Formula, Space group, Method, Result
MoHfTi2C4, "P2/m, monoclinic", r²SCAN, volume of the unit cell (8 atoms) 85.83 Å³
Sn6Se5Te, P-3m1, r²SCAN, volume of the unit cell (Z = 1) 335.2 Å³; volume per atom 27.94 Å³
PbI2, I41/amd, r²SCAN+rVV10, unit cell volume 520.8 Å³; number of formula units Z 4
Al2CuNi, "P4/mmm, tetragonal", GGA-PBEsol, unit cell volume 49.08 Å³; number of formula units Z 1
KNaMnH6, P4/nmm, PET-OMat-S (machine-learned potential), unit-cell volume 236.4 Å³; number of formula units Z 2; volume per atom 13.13 Å³
Cu2AgAu2, P4/mbm, r²SCAN, unit cell volume 155.7 Å³; number of formula units Z 2
Nb9Zr2, "C2/m, monoclinic", LDA, unit cell volume 394.5 Å³; number of formula units Z 2; volume per atom 17.93 Å³
perovskite CrCaO3, -, r²SCAN, unit-cell volume 208.8 Å³; number of formula units Z 4; volume per atom 10.44 Å³
InPdRuCd, "F-43m, cubic", WC, unit cell volume (Z = 4) 266.2 Å³
Ga12Ni6Sr, "R-3m, rhombohedral", r²SCAN, unit cell volume (hexagonal axes) 868.1 Å³; number of atoms in the cell 57; volume per atom 15.23 Å³
Na2BrI, R-3m, HSE, unit-cell volume (hexagonal axes) 363.0 Å³; number of formula units Z 3
In5Bi3O12, "Ia-3d, cubic", HSE, unit-cell volume (160 atoms) 2312 Å³
Mo3BN5, "P1, triclinic", r²SCAN, conventional cell volume 821.5 Å³; number of atoms in the cell 72
Mo3Ir, Pm-3n, GGA-PBE, conventional cell volume (8 atoms) 124.2 Å³; volume per atom 15.52 Å³
Mg2Na2SiSe, "Pmm2, orthorhombic", GGA-PBEsol, unit-cell volume 160.4 Å³; number of atoms in the cell 6
TlBr2I, "P6_3/mmc, hexagonal", r²SCAN, volume of the conventional unit cell 397.3 Å³; number of atoms in the cell 8
GaAlSrTe4, "I222, orthorhombic", r²SCAN, conventional cell volume (14 atoms) 471.6 Å³
NbIn3O4, "Imm2, orthorhombic", LDA, cell volume V 278.8 Å³; number of atoms in the cell 16
Ta2ScLaO8, "Cm, monoclinic", SevenNet-0 (machine-learned potential), unit cell volume (24 atoms) 333.2 Å³
Al2Cs2As2S, "C2/m, monoclinic", B3LYP, conventional cell volume 440.1 Å³; number of atoms in the cell 14
bcc Li, -, PBE0, cell volume V 41.40 Å³; number of atoms in the cell 2; volume per atom 20.70 Å³
CoNaPO4, "Aem2, orthorhombic", GGA-PBE, cell volume V (Z = 4) 403.5 Å³
Sn3PtTe8, P-3m1, LDA, cell volume V 341.1 Å³; number of formula units Z 1
ZnCu2Pt6, "Fmmm, orthorhombic", r²SCAN+rVV10, volume of the conventional unit cell 505.6 Å³; number of formula units Z 4; volume per atom 14.04 Å³
CdHgTe2, P3m1, PET-OMat-S (machine-learned potential), volume of the unit cell 146.8 Å³; number of formula units Z 1
CoNi2Cu2, Imm2, MACE-MPA-0 (machine-learned potential), cell volume V 113.3 Å³; number of atoms in the cell 10; volume per atom 11.33 Å³
InAg4Y, "F-43m, cubic", LDA, unit cell volume 449.8 Å³; number of atoms in the cell 24; volume per atom 18.74 Å³
Ca2PtAu, P4/mmm, HISS, conventional cell volume 91.34 Å³; number of formula units Z 1
α-GeTe, "R3m, rhombohedral", GGA-PBE, "unit cell volume (hexagonal axes, 6 atoms) 167.1 Å³; volume per atom 27.85 Å³"
L21 TiFe2Ge, -, r²SCAN, cell volume V 188.6 Å³; number of formula units Z 4
NaTaW3O12, C2/c, HSE, volume of the conventional unit cell 1099 Å³; number of formula units Z 4
zinc-blende GaAs, F-43m, revTPSS, volume of the conventional unit cell 182.8 Å³; number of atoms in the cell 8